DFT results

Crystal; Symmetry; System; Method; Median phonon MFP for thermal transport [nm]; Median vg (heat carriers) [km s⁻¹]; Median lifetime of heat-carrying phonons [ps]
chromium tin oxide (CrSnO2); P63/mmc; at 300 K; r2SCAN+U; 35; 4.4; 7.5
ThNBr; P4/nmm; at 300 K; r2SCAN+rVV10; 23; 2.4; 11
ErBi2O4Cl; P4/mmm; at 600 K; r²SCAN; 11; 2.2; 5.2
2H β-GaSe; -; at 300 K; r2SCAN+rVV10; 140; 2.1; 51
niobium fluoride (NbF4); I4/mmm; at 300 K; r2SCAN+rVV10; 4.5; 4.5; 1.1
Sr2Cu(AsO4)2; C2/m; at 300 K; r²SCAN; 8.0; 2.4; 3.0
Na4P2S6; C2/m; at 300 K; r²SCAN; 11; 2.3; 4.5
barium calcium ruthenium oxide (Ba3CaRu2O9); P-3m1; at 300 K; r²SCAN; 31; 2.8; 9.6
calcium scandium vanadium oxide (CaSc2VO6); P1; at 600 K; r2SCAN+U; 17; 4.2; 3.7
Sc2GeO5; C2/c; at 300 K; r²SCAN; 82; 3.7; 18
sodium samarium sulfide (NaSmS2); R-3m; at 600 K; r²SCAN; 8.8; 2.4; 3.4
Mn3PS8; R-3m; at 300 K; r2SCAN+rVV10; 84; 3.6; 20